Simulation summary

compound & functional & remark & result \\
\hline
Fm-3m GeTe(100) on P4/nmm NdOBr(001) & r²SCAN+rVV10 & - & work of separation per unit area 0.38 J m⁻²; smallest cross-interface atomic separation 3.29 Å; interface dipole 0.02 eV \\
Fm-3m TaC(100) on Fm-3m TiC(100) & r²SCAN+rVV10 & - & work of separation per unit area 4.38 J m⁻²; smallest cross-interface atomic separation 2.16 Å; Φ(film) − Φ(substrate) -0.890 eV \\
MAX-phase Ti2GaN(10-10) deposited on orthorhombic Ti3B4(001) & r²SCAN+rVV10 & - & work of separation per unit area 2.66 J m⁻²; smallest cross-interface atomic separation 2.15 Å; Φ(film) − Φ(substrate) 0.17 eV \\
rhombohedral Ga7Te10(01-12) deposited on tetragonal InGaAs2(112) [zincblende (110)] & r²SCAN+rVV10 & - & work of separation per unit area 0.60 J m⁻²; smallest cross-interface atomic separation 2.41 Å; interface dipole 0.10 eV \\
cubic Ni3Ge(100) deposited on Ruddlesden-Popper Ca3Ti2O7(100) & r²SCAN+rVV10 & this method failed a lab check: work of separation & work of separation per unit area 1.56 J m⁻² \\
cubic GeTe(100) deposited on γ-AgI(100) & r²SCAN+rVV10 & - & work of separation per unit area 0.327 J m⁻²; smallest cross-interface atomic separation 2.83 Å; interface dipole -0.702 eV \\
triclinic HfZrO4(001) [baddeleyite (001)] deposited on trigonal AlPO4(10-10) & r²SCAN+rVV10 & - & work of separation per unit area 1.23 J m⁻²; smallest cross-interface atomic separation 1.71 Å; interface dipole 0.87 eV \\
rock-salt TmN(100) deposited on monoclinic ZnSiO3(110) & r²SCAN+rVV10 & - & work of separation per unit area 1.05 J m⁻²; smallest cross-interface atomic separation 2.03 Å; interface dipole -1.31 eV \\
tetragonal Zr5Te4(100) deposited on cubic antiperovskite Ca3PN(110) & r²SCAN+rVV10 & this method failed a lab check: work of separation & work of separation per unit area 0.38 J m⁻² \\
Ta(110) bonded to FeB-structured HfSi(111) & r²SCAN+rVV10 & this method failed its lab check & interface separation energy 3.88 J m⁻²; adhesion work (no more than twice the surface energy of the metal) 3.88 J m⁻²; contact angle 69 deg \\
P63/mmc Cr2AlC(0001) on Pnma TiSi(001) & r²SCAN+rVV10 & - & work of separation per unit area 4.25 J m⁻²; smallest cross-interface atomic separation 2.34 Å; Φ(film) − Φ(substrate) 0.78 eV \\
hexagonal Nb2AlC(0001) deposited on orthorhombic MoO3(100) & r²SCAN+rVV10 & this method failed a lab check: work of separation & work of separation per unit area 3.63 J m⁻² \\
β′-NbRu(101) deposited on cubic antiperovskite Ca3PN(100) & r²SCAN+rVV10 & this method failed a lab check: work of separation & work of separation per unit area 2.39 J m⁻² \\
Pm-3m MgAu(100) on Fm-3m TiC(100) & r²SCAN+rVV10 & - & work of separation per unit area 1.78 J m⁻²; smallest cross-interface atomic separation 2.17 Å; Φ(film) − Φ(substrate) 0.290 eV \\
P42/mnm Ti2N(210) on P3121 IrGe4(0001) & r²SCAN+rVV10 & - & work of separation per unit area 3.56 J m⁻²; smallest cross-interface atomic separation 2.49 Å; Φ(film) − Φ(substrate) -0.557 eV \\
antiperovskite Sr3BiN(110) deposited on orthorhombic BaMgF4(010) & r²SCAN+rVV10 & - & work of separation per unit area 0.728 J m⁻²; smallest cross-interface atomic separation 2.42 Å; interface dipole -1.11 eV \\
monoclinic Ni3Sn4(100) deposited on bcc Nb(100) & r²SCAN+rVV10 & - & work of separation per unit area 4.02 J m⁻²; smallest cross-interface atomic separation 2.42 Å; Φ(film) − Φ(substrate) 0.58 eV \\
C15 HfMo2(110) deposited on cubic ScPtSb(110) & r²SCAN+rVV10 & this method failed a lab check: work of separation & work of separation per unit area 3.24 J m⁻² \\
bcc Nb(110) deposited on cubic CaS(100) & r²SCAN+rVV10 & this method failed a lab check: work of separation & work of separation per unit area 1.19 J m⁻² \\
R-3m Bi(0001) on P-3m1 Ta2C(0001) & r²SCAN+rVV10 & - & work of separation per unit area 2.51 J m⁻²; smallest cross-interface atomic separation 2.80 Å; Φ(film) − Φ(substrate) -0.74 eV \\
Ag(001) bonded to Ga-terminated 211 MAX-structured Ti2GaC(0001) & r²SCAN+rVV10 & - & interface separation energy 2.15 J m⁻²; adhesion work (no more than twice the surface energy of the metal) 2.15 J m⁻²; contact angle 48.9 deg; interface spacing 2.02 Å \\
cubic SrSe(100) deposited on tetragonal Ba2SnO4(001) & r²SCAN+rVV10 & - & work of separation per unit area 0.417 J m⁻²; smallest cross-interface atomic separation 2.85 Å; interface dipole 1.22 eV \\
tetragonal CoSn2(110) deposited on C15 YRh2(111) & r²SCAN+rVV10 & - & work of separation per unit area 3.62 J m⁻²; smallest cross-interface atomic separation 2.51 Å; Φ(film) − Φ(substrate) 1.13 eV \\
tetragonal BiOBr(001) deposited on rhombohedral NaYS2(10-14) & r²SCAN+rVV10 & - & work of separation per unit area 0.445 J m⁻²; smallest cross-interface atomic separation 2.97 Å; interface dipole 0.0418 eV \\
tetragonal WSi2(110) deposited on cubic Rb2PtCl6(111) & r²SCAN+rVV10 & this method failed a lab check: work of separation & work of separation per unit area 0.80 J m⁻² \\
cubic Sc2O3(110) deposited on tetragonal Si3Ge(112) [diamond structure (110)] & r²SCAN+rVV10 & - & work of separation per unit area 1.17 J m⁻²; smallest cross-interface atomic separation 1.69 Å; interface dipole -2.18 eV \\
rhombohedral Cs2O(0001) deposited on hexagonal CdSe(10-10) & r²SCAN+rVV10 & - & work of separation per unit area 0.37 J m⁻²; smallest cross-interface atomic separation 3.82 Å; interface dipole -2.64 eV \\
β-W(110) deposited on cubic PbTiO3(110) & r²SCAN+rVV10 & this method failed a lab check: work of separation & work of separation per unit area 3.07 J m⁻² \\
antifluorite Na2O(111) deposited on rhombohedral RbLaSe2(0001) & r²SCAN+rVV10 & - & work of separation per unit area 0.19 J m⁻²; smallest cross-interface atomic separation 2.61 Å; interface dipole 1.06 eV \\
Fm-3m ScSb(100) on P63/mmc WB2(10-12) & r²SCAN+rVV10 & - & work of separation per unit area 2.06 J m⁻²; smallest cross-interface atomic separation 2.38 Å; Φ(film) − Φ(substrate) -0.50 eV \\
cubic ScF3(100) deposited on cubic KZnF3(100) & r²SCAN+rVV10 & - & work of separation per unit area 0.851 J m⁻²; smallest cross-interface atomic separation 1.88 Å; interface dipole 2.33 eV \\
spinel ZnCr2O4(110) deposited on rhombohedral Ba2BiSbO6(11-20) & r²SCAN+rVV10 & - & work of separation per unit area 2.12 J m⁻²; smallest cross-interface atomic separation 1.96 Å; interface dipole 1.06 eV \\